DFT results

Formula  Method  Fröhlich coupling constant for electrons  Binding energy of the large electron polaron [meV]  Electron large-polaron effective mass [m_e]  Hole Fröhlich coupling constant α  Hole Fröhlich polaron binding energy E_pol [meV]  Phonon-renormalized hole mass (Fröhlich polaron) [m_e]
B1 magnesium oxide  r2SCAN meta-GGA  1.74  158.8  0.515  3.89  366.8  5.919